Simulation summary

- orthorhombic CrInBa₂Te₅ (Cmc2₁): r2SCAN+rVV10 mean Bader basin volume V_Bader of Ba 28.6 Å^3, mean Bader basin volume V_Bader of In 23.3 Å^3, mean Bader basin volume V_Bader of Cr 13.8 Å^3, mean Bader basin volume V_Bader of Te 43.0 Å^3
- C24H30N6O6S4 (P-1): r2SCAN+rVV10 mean Bader basin volume V_Bader of C 10.6 Å^3, mean Bader basin volume V_Bader of H 5.0 Å^3, mean Bader basin volume V_Bader of O 16.8 Å^3, mean Bader basin volume V_Bader of N 16.6 Å^3, mean Bader basin volume V_Bader of S 15.4 Å^3
- orthorhombic PtSc₄Ge₃ (Pmm2): r2SCAN mean Bader basin volume V_Bader of Sc 11.6 Å^3, mean Bader basin volume V_Bader of Pt 29.1 Å^3, mean Bader basin volume V_Bader of Ge 25.9 Å^3
- tetragonal ordered ZnSn₀.₅Ge₀.₅N₂ (I4̄): r2SCAN mean Bader basin volume V_Bader of Zn 10.9 Å^3, mean Bader basin volume V_Bader of Sn 13.5 Å^3, mean Bader basin volume V_Bader of Ge 8.8 Å^3, mean Bader basin volume V_Bader of N 13.7 Å^3
- orthorhombic AlZnSc (Immm): r2SCAN mean Bader basin volume V_Bader of Sc 12.1 Å^3, mean Bader basin volume V_Bader of Zn 22.4 Å^3, mean Bader basin volume V_Bader of Al 18.6 Å^3
- TiMoB (Cmcm): r2SCAN mean Bader basin volume V_Bader of Ti 9.0 Å^3, mean Bader basin volume V_Bader of Mo 17.1 Å^3, mean Bader basin volume V_Bader of B 10.3 Å^3
- hexagonal Hg₃Th (P6₃/mmc): r2SCAN mean Bader basin volume V_Bader of Th 23.4 Å^3, mean Bader basin volume V_Bader of Hg 25.3 Å^3
- triclinic RuKCl₄ (P1̄): r2SCAN+rVV10 mean Bader basin volume V_Bader of K 21.4 Å^3, mean Bader basin volume V_Bader of Ru 13.3 Å^3, mean Bader basin volume V_Bader of Cl 27.7 Å^3
- ScPt9Sn2 (P4/mmm): r2SCAN mean Bader basin volume V_Bader of Sc 9.1 Å^3, mean Bader basin volume V_Bader of Pt 17.5 Å^3, mean Bader basin volume V_Bader of Sn 13.5 Å^3
- monoclinic PtPd₂V (P2₁/m): r2SCAN mean Bader basin volume V_Bader of V 9.4 Å^3, mean Bader basin volume V_Bader of Pd 15.6 Å^3, mean Bader basin volume V_Bader of Pt 18.5 Å^3
- La3Ag2Ga3 (Cmcm): r2SCAN mean Bader basin volume V_Bader of La 24.7 Å^3, mean Bader basin volume V_Bader of Ag 24.8 Å^3, mean Bader basin volume V_Bader of Ga 25.1 Å^3
- orthorhombic Ni₂ScY (Amm2): r2SCAN mean Bader basin volume V_Bader of Y 16.1 Å^3, mean Bader basin volume V_Bader of Sc 12.4 Å^3, mean Bader basin volume V_Bader of Ni 22.2 Å^3
- tetragonal Al₂RhCoFe₂Hf₂ (P4̄m2): r2SCAN mean Bader basin volume V_Bader of Hf 12.3 Å^3, mean Bader basin volume V_Bader of Fe 16.1 Å^3, mean Bader basin volume V_Bader of Co 17.4 Å^3, mean Bader basin volume V_Bader of Rh 21.9 Å^3, mean Bader basin volume V_Bader of Al 7.3 Å^3
- monoclinic V₂MgO₂F₆ (C2): r2SCAN+U mean Bader basin volume V_Bader of Mg 5.5 Å^3, mean Bader basin volume V_Bader of V 7.0 Å^3, mean Bader basin volume V_Bader of O 13.6 Å^3, mean Bader basin volume V_Bader of F 14.7 Å^3
- Er4(Te4O10)(SO4)4 (P-1): r2SCAN mean Bader basin volume V_Bader of Er 12.8 Å^3, mean Bader basin volume V_Bader of Te 19.7 Å^3, mean Bader basin volume V_Bader of S 3.4 Å^3, mean Bader basin volume V_Bader of O 16.1 Å^3
- monoclinic SnU₂Tl₂Se₆ (C2/m): r2SCAN+rVV10 mean Bader basin volume V_Bader of Tl 32.1 Å^3, mean Bader basin volume V_Bader of U 21.1 Å^3, mean Bader basin volume V_Bader of Sn 23.9 Å^3, mean Bader basin volume V_Bader of Se 34.9 Å^3